{"formula": "ordered Mg₀.₂₅Hg₀.₂₅Cd₀.₅S", "sg": "I4̄2m, #121", "case": "Hg_Cd", "xc": "HSE06", "transition level above valence band (+2/0) [eV]": 0.04, "transition level below conduction band (+2/0) [eV]": 2.18}
{"formula": "HgCd₂SeS₂", "sg": "Cmc2₁, #36", "case": "In_Cd", "xc": "HSE06", "transition level above valence band (+1/0) [eV]": 1.38, "transition level below conduction band (+1/0) [eV]": 0.01}
{"formula": "ordered Mg₀.₂₅Zn₀.₇₅S", "sg": "P4̄3m, #215", "case": "Hᵢ", "xc": "DD-RSH-CAM", "transition level above valence band (+1/-1) [eV]": 2.80, "transition level below conduction band (+1/-1) [eV]": 1.57}
{"formula": "monoclinic HfO2", "sg": "P21/c", "case": "S on O's site next to W on Hf's site", "xc": "HSE06", "remark": "some electrons of S_O–W_Hf(-3) may be the host's own; some electrons of S_O–W_Hf(-4) may be the host's own; a level of S_O–W_Hf may be missing", "transition level above valence band (-3/-4) [eV]": 5.52, "transition level below conduction band (-3/-4) [eV]": 0.17}
{"formula": "alpha-aluminium oxide", "sg": "R3̄c, #167", "case": "(F_O–N_O) defect complex", "xc": "r²SCAN", "transition level above valence band (+3/+2) [eV]": -0.13, "transition level above valence band (+2/+1) [eV]": -0.01, "transition level above valence band (+1/0) [eV]": 1.65, "transition level above valence band (0/-2) [eV]": 7.18}
{"formula": "rhombohedral tetraaluminium tricarbide", "case": "N_C, site 6c at 0 0 0.22", "xc": "DD-RSH-CAM", "remark": "further charges may be stable", "transition level above valence band (+1/0) [eV]": 2.30, "transition level below conduction band (+1/0) [eV]": 0.02}
{"formula": "KNdS₂", "sg": "R3̄m, #166", "case": "Nd_K", "xc": "r2SCAN+rVV10 with HSE06 band edges", "remark": "further charges may be stable; 4f levels left out", "transition level above valence band (+2/+1) [eV]": 2.90, "transition level below conduction band (+2/+1) [eV]": 0.23, "transition level above valence band (+1/0) [eV]": 3.07, "transition level below conduction band (+1/0) [eV]": 0.06}
{"formula": "ordered In₀.₇₅Al₀.₂₅As", "sg": "P4̄3m, #215", "case": "As_Al", "xc": "r2SCAN+rVV10 with HSE06 band edges", "transition level above valence band (+2/+1) [eV]": 0.34, "transition level below conduction band (+2/+1) [eV]": 0.69, "transition level above valence band (+1/0) [eV]": 0.73, "transition level below conduction band (+1/0) [eV]": 0.31}
{"formula": "m-zirconium oxide", "case": "(Ti_Zr–Y_Zr) defect complex", "xc": "HSE06", "transition level above valence band (0/-1) [eV]": 0.71, "transition level below conduction band (0/-1) [eV]": 4.49, "transition level above valence band (-1/-2) [eV]": 4.01, "transition level below conduction band (-1/-2) [eV]": 1.19}
{"formula": "ordered Mg₀.₂₅Cd₀.₇₅S", "sg": "P4̄3m, #215", "case": "Hᵢ", "xc": "r2SCAN+rVV10 with HSE06 band edges", "transition level above valence band (+1/-1) [eV]": 2.12, "transition level below conduction band (+1/-1) [eV]": 0.57}
{"formula": "Li₅TaO₅", "sg": "C2/m, #12", "case": "Taᵢ", "xc": "r2SCAN with HSE06 band edges", "remark": "further charges may be stable", "transition level above valence band (+4/+3) [eV]": 3.50, "transition level below conduction band (+4/+3) [eV]": 1.86, "transition level above valence band (+3/+2) [eV]": 4.25, "transition level below conduction band (+3/+2) [eV]": 1.11}
{"formula": "a-O₇₅W₂₅", "case": "Clᵢ, mean over sites", "xc": "HSE06", "remark": "this method failed its lab check; a learned potential made the glass", "transition level above valence band (+1/0) [eV]": 2.72, "transition level below conduction band (+1/0) [eV]": 1.05, "transition level above valence band (0/-1) [eV]": 1.36, "transition level below conduction band (0/-1) [eV]": 2.41, "transition level above valence band (+1/-1) [eV]": 2.04, "transition level below conduction band (+1/-1) [eV]": 1.73}
{"formula": "Sr₃Ga₃SbSi₂O₁₄", "sg": "P321, #150", "case": "V_Ga", "xc": "HSE06", "transition level above valence band (+3/+2) [eV]": 1.17, "transition level below conduction band (+3/+2) [eV]": 4.34, "transition level below conduction band (+2/+1) [eV]": 3.98}
{"formula": "Zn3TeSe2", "sg": "Cc", "case": "Se on Zn's site, site 4a at 0.03 0.41 0.02", "xc": "HSE06", "transition level above valence band (+2/+1) [eV]": 0.11, "transition level below conduction band (+2/+1) [eV]": 2.16, "transition level above valence band (+1/0) [eV]": 0.55, "transition level below conduction band (+1/0) [eV]": 1.72, "transition level above valence band (0/-1) [eV]": 1.61, "transition level below conduction band (0/-1) [eV]": 0.66}
{"formula": "Li5ReO6", "sg": "C2/m", "case": "Mo on Re's site", "xc": "r2SCAN with HSE06 band edges", "transition level above valence band (+3/+1) [eV]": 0.92, "transition level below conduction band (+3/+1) [eV]": 2.68, "transition level above valence band (+1/0) [eV]": 1.23, "transition level below conduction band (+1/0) [eV]": 2.37}
{"formula": "Ge3O4", "sg": "P42/mbc", "case": "interstitial H", "xc": "r2SCAN with HSE06 band edges", "transition level above valence band (+1/-1) [eV]": 1.92, "transition level below conduction band (+1/-1) [eV]": 1.25}
{"formula": "β-hafnium molybdate", "sg": "C2/c, #15", "case": "C_O, site 8f at 0.15 0.16 0.94", "xc": "r2SCAN with HSE06 band edges", "remark": "further charges may be stable", "transition level above valence band (+4/+3) [eV]": 2.26, "transition level below conduction band (+4/+3) [eV]": 2.11, "transition level above valence band (+3/+2) [eV]": 2.57, "transition level below conduction band (+3/+2) [eV]": 1.81, "transition level above valence band (+2/+1) [eV]": 2.91, "transition level below conduction band (+2/+1) [eV]": 1.47}
{"formula": "CuAu-type In₀.₅Ga₀.₅As", "case": "(Be_Ga–Zn_Ga) defect complex, an ordered alloy", "xc": "HSE06", "remark": "at or just beyond a band edge in HSE06", "transition level above valence band (0/-2) [eV]": -0.09, "transition level below conduction band (0/-2) [eV]": 0.72}
{"formula": "ferroelectric lithium metatantalate", "case": "C_O", "xc": "r2SCAN with HSE06 band edges", "remark": "further charges may be stable", "transition level above valence band (+4/-2) [eV]": 3.40, "transition level below conduction band (+4/-2) [eV]": 1.98}
{"formula": "CaSc₂TiO₆", "sg": "R3, #146", "case": "N_O, site 9b at 0.02 0.33 0.12", "xc": "DD-RSH-CAM", "transition level above valence band (+3/+2) [eV]": 2.59, "transition level below conduction band (+3/+2) [eV]": 4.06, "transition level above valence band (0/-1) [eV]": 3.00, "transition level below conduction band (0/-1) [eV]": 3.64}
{"formula": "barium zirconium oxide (BaZrO₃)", "sg": "R3̄c, #167", "case": "Zrᵢ", "xc": "HSE06", "transition level above valence band (0/-1) [eV]": 4.36, "transition level below conduction band (0/-1) [eV]": 0.34}
{"formula": "ZnGeAsP", "sg": "Cc, #9", "case": "V_As", "xc": "DD-RSH-CAM", "transition level above valence band (0/-1) [eV]": 0.64, "transition level below conduction band (0/-1) [eV]": 1.05}
{"formula": "orthorhombic zinc silicon nitride", "case": "V_Si", "xc": "r2SCAN with HSE06 band edges", "remark": "further charges may be stable", "transition level above valence band (+4/+3) [eV]": 0.71, "transition level below conduction band (+4/+3) [eV]": 4.14, "transition level above valence band (+3/+2) [eV]": 1.11, "transition level below conduction band (+3/+2) [eV]": 3.74, "transition level above valence band (+2/+1) [eV]": 1.73, "transition level below conduction band (+2/+1) [eV]": 3.12}
{"formula": "wurtzite beryllium monoxide", "sg": "P6₃mc, #186", "case": "Ga_Be", "xc": "DD-RSH-CAM", "transition level above valence band (+1/-1) [eV]": 8.65, "transition level below conduction band (+1/-1) [eV]": 3.06, "transition level above valence band (-1/-3) [eV]": 10.22, "transition level below conduction band (-1/-3) [eV]": 1.49}